First-principles data

When RuY2B10 (space group Pbam) is calculated with r2SCAN, the g(EF) is 0.094 per eV per atom.

We ran r2SCAN on RhRuCr2 (space group Pmmn) and found that its g(EF) is 0.69 per eV per atom.

When AgCr4SnSe8 (space group F-43m) is calculated with r2SCAN, the g(EF) is 0.27 per eV per atom.

When Rh2FeCr (space group I-4m2) is calculated with r2SCAN, the g(EF) is 0.87 per eV per atom.

We ran r2SCAN on Ir2VNb (space group P4/mmm) and found that its g(EF) is 0.52 per eV per atom.

When Al2Ni9Sc (space group P4/mmm) is calculated with r2SCAN, the g(EF) is 0.59 per eV per atom.

We ran r2SCAN on Mg2Rh3As (space group R-3m) and found that its g(EF) is 0.56 per eV per atom.

When Ni4YB (space group P6/mmm) is calculated with r2SCAN, the g(EF) is 0.38 per eV per atom.